DFT results

[DD-RSH-CAM] wurtzite silicon carbide: calculated lowest direct band-to-band transition energy minus band gap in DD-RSH-CAM = 1.85 eV
[DD-RSH-CAM with spin-orbit coupling] hexagonal Cs6MgTe4 (P63mc, No. 186): calculated lowest direct band-to-band transition energy minus band gap in DD-RSH-CAM = 0.00 eV